{"compound": "ZnPd2PtO6", "space_group": "Cmmm, No. 65", "system": "at 600 kelvin", "method": "DFT-r2SCAN", "median MFP of heat-carrying phonons [nm]": 22, "median group velocity vg of the heat carriers [km/s]": 3.0, "median τ of heat-carrying phonons [ps]": 8.3}
{"compound": "Y2SnN", "space_group": "P6_3/mmc, No. 194", "method": "DFT-r2SCAN", "perceptual lightness L*": 77, "a*": 1, "b* coordinate in CIELAB colour space": -2, "metric chroma C*ab": 2}
{"compound": "C13H14N3O4P", "space_group": "C2, No. 5", "method": "DFT-HSE06", "calculated smallest direct gap [eV]": 3.33, "calculated band-gap energy (incl. SOC) [eV]": 3.33}
{"compound": "YbNi4As2", "space_group": "P42/mnm", "method": "DFT-r2SCAN", "shear modulus of elasticity [GPa]": 67.1, "modulus of elasticity in tension [GPa]": 175, "Poisson's ratio ν": 0.31, "ρ_calc [g/cc]": 9.63, "K [GPa]": 150, "elastic anisotropy index Aᵁ": 0.29}
{"compound": "Cd2SnGeAs4", "space_group": "I-4, No. 82", "system": "(101) surface plane, terminated by half a plane of Cd, with As beneath", "method": "r²SCAN+rVV10", "vacuum work function [eV]": 4.01}
{"compound": "WCuAl", "space_group": "P3_112, No. 151", "method": "DFT-PBEsol", "lowest zone-center optical phonon frequency (negative if imaginary) [1/cm]": 40.55}
{"compound": "Sr3Cr2MoO9", "space_group": "P-3m1", "system": "(01-11) surface, ending in Sr3O3 over Cr2MoO6, from the bulk band edges", "method": "DFT-HSE06", "surface IP [eV]": 4.04}
{"compound": "AuGaSnS4", "space_group": "I-4, No. 82", "method": "PET-OMAD-S (machine-learned potential)", "remark": "without LO-TO splitting", "maximum zone-center phonon frequency (no LO-TO splitting) [1/cm]": 343}
{"compound": "I-42m Cu2ZnGeS4(103) on I-42d CuGaS2(103), fit 2", "method": "r²SCAN+rVV10 with HSE06 band edges", "VBM of Cu2ZnGeS4 relative to CuGaS2 [eV]": 0.0849, "CBM of Cu2ZnGeS4 relative to CuGaS2 [eV]": -0.437}
{"compound": "InGaAlP3", "space_group": "Pm", "method": "DFT-r2SCAN", "unit-cell edge length a [Å]": 6.881, "unit cell dimension b [Å]": 3.960, "c-axis length [Å]": 9.714}
{"compound": "WNiP8", "space_group": "P-31c, No. 163", "method": "DFT-r2SCAN", "shear modulus of elasticity [GPa]": 116, "modulus of elasticity in tension [GPa]": 278, "Poisson's ratio ν": 0.20, "ρ_calc [g/cc]": 5.53, "K [GPa]": 153, "elastic anisotropy index Aᵁ": 0.35}
{"compound": "fluorite CaF2", "system": "nearest-neighbor v_Ca–O_F pair", "method": "DFT-HSE06", "remark": "the host may rearrange around O_F–v_Ca(-1); O_F–v_Ca can rearrange into a lower defect; the host may rearrange around O_F(+1)", "E_bind ((O_F-v_Ca)[-] formed from O_F[+] + v_Ca[2-], positive = bound) [eV]": 1.80}
{"compound": "Ag3InGa2Se6", "space_group": "I-4", "method": "r²SCAN+rVV10", "ρ_calc [g/cc]": 5.71, "energy relative to the most stable decomposition products [meV atom⁻¹]": 1, "E_coh [eV atom⁻¹]": 3.38}
{"compound": "HfTi4N4", "space_group": "I4/m, No. 87", "method": "the Boltzmann equation for a metal (on r²SCAN's electron-phonon coupling, with PBEsol's spin-orbit correction)", "conduction-electron mean free path at 300 K calculated with r2SCAN plus any correction for spin-orbit interaction [nm]": 3.2, "ρph(300 K) from r2SCAN with any SOC correction [μΩ cm]": 42.88, "300 K resistivity of 8-nm-wide square nanowires from r2SCAN, corrected for spin-orbit interaction where applicable [μΩ cm]": 49.8, "Drude scattering time τ at 300 K [fs]": 6.84, "resistivity along the most resistive direction divided by that along the least resistive (r²SCAN, any spin-orbit correction included)": 1.21, "lowest principal value of ρe-ph at 300 K from r2SCAN with any correction for spin-orbit interaction [μΩ cm]": 37.89}
{"compound": "La2CoScO6", "space_group": "P21/c", "method": "TASK", "calculated E_gap [eV]": 2.00}
{"compound": "Pt5Ru", "space_group": "Cmmm, No. 65", "method": "DFT-PBEsol", "remark": "doubtful: two programs disagree under PBEsol", "absorption index k at 589 nm": 5.298}
{"compound": "La3Rh2Ir7", "space_group": "R-3m", "method": "DFT-r2SCAN", "cell volume per atom [Å^3/atom]": 18.4}
{"compound": "Zr2N2Se", "space_group": "P-3m1, No. 164", "method": "DFT-r2SCAN", "energy above the ground-state hull [meV atom⁻¹]": 13, "E_coh [eV atom⁻¹]": 6.58, "ρ_calc [g/cc]": 6.26}
{"compound": "Ta2RhSe6", "space_group": "C2/m, No. 12", "method": "r²SCAN+rVV10", "imaginary dielectric function ε2 (interband only) at 3 eV": 9.9, "imaginary dielectric function ε2 (interband only) at 5 eV": 9.8}
{"compound": "β-Al0.5Ga1.5O3/β-AlIn0.5Ga0.5O3 on β-Al0.25In0.25Ga1.5O3(010)", "method": "a dielectric-dependent hybrid + spin-orbit coupling", "remark": "this method failed a lab check: barrier for holes", "VBM of β-Al0.5Ga1.5O3 relative to β-AlIn0.5Ga0.5O3 [eV]": 0.160}
{"compound": "Y2InO4Br", "space_group": "Cmcm, No. 63", "method": "r²SCAN shifted to the HSE06 gap", "refractive index n along [100] at λ = 589 nm": 1.98, "refractive index n along [010] at λ = 589 nm": 1.98, "refractive index nc at 589 nm": 1.97}
{"compound": "non-crystalline Ga26Ge12Se62", "method": "r²SCAN+rVV10", "remark": "a learned potential made the glass", "harmonic phonon specific heat at 500 K [J/(g K)]": 0.322, "harmonic phonon specific heat at 600 K [J/(g K)]": 0.324}
{"compound": "L10 NbIr", "system": "Na_Ir, 1/16 substitution", "method": "r²SCAN+SOC", "remark": "doubtful: it includes the strain energy of another functional's geometry", "ΔE_sub [eV]": 3.34}
{"compound": "Bi2Cu2O2TeS", "space_group": "P4mm", "system": "electrons", "method": "r²SCAN + spin-orbit coupling", "remark": "The undoped crystal's own electrons and holes change the coefficient by 10 μV/K or more up to 10¹⁹ per cm³ at 300 K, up to 10²⁰ at 600 K and up to 10²⁰ at 900 K, and the second set's often at heavier doping and lower temperature too. Those values, of which some even have their sign reversed, hang on the gap, and on giving electrons and holes the same relaxation time. r2SCAN usually makes a gap too narrow. HSE06 gives these bands a gap of 0.27 eV", "peak thermoelectric power factor per relaxation time at 300 K [×10¹⁰ W/(m K² s)]": 7.0, "peak thermoelectric power factor per relaxation time at 600 K [×10¹⁰ W/(m K² s)]": 22, "peak thermoelectric power factor per relaxation time at 900 K [×10¹⁰ W/(m K² s)]": 40}
{"compound": "Sm2Hf2O7", "space_group": "Fd-3m, No. 227", "method": "DFT-r2SCAN", "formation enthalpy [eV atom⁻¹]": -3.83}
{"compound": "In3AsSe6", "space_group": "P-1, No. 2", "system": "In_i", "method": "r²SCAN+rVV10 with HSE06 band edges", "remark": "further charges may be stable", "(3+/+) defect level above the top of the valence band [eV]": 0.64, "(3+/+) defect level below the bottom of the conduction band [eV]": 0.77}
{"compound": "W4Rh5Zn", "space_group": "P4/mmm, No. 123", "system": "(101) surface plane, slab thickness = 10.9 Å", "method": "DFT-r2SCAN", "DOS within ~0.2 eV of EF [states/eV per atom]": 0.669}
{"compound": "Nb8RhSi2Sb4", "space_group": "I-42m, No. 121", "method": "DFT-r2SCAN", "400–700 nm absorption cross section per volume of a sphere in water in the small-particle limit [μm²/μm³]": 13, "700–1350 nm absorption cross section per volume of a sphere in water in the small-particle limit [μm²/μm³]": 4.0}
{"compound": "Ti4GeN3", "space_group": "P6_3/mmc, No. 194", "method": "DFT-r2SCAN", "hyperbolic bandwidth [eV]": 0.00, "avg. Im ε_inter for λ from 800 to 2500 nm": 44}
{"compound": "LT-TiPtGe", "system": "uniaxial ε_[110] = +1.5%, ε⊥ = 0", "method": "DFT-r2SCAN", "remark": "without LO-TO splitting", "maximum zone-center phonon frequency (no LO-TO splitting) [1/cm]": 243}
{"compound": "PdSn11S24", "space_group": "R-3, No. 148", "method": "HSE06+D3", "calculated E_gap [eV]": 2.07}
{"compound": "half-Heusler ZrPdGe", "space_group": "F-43m, No. 216", "method": "DFT-r2SCAN", "formation enthalpy [eV atom⁻¹]": -0.85}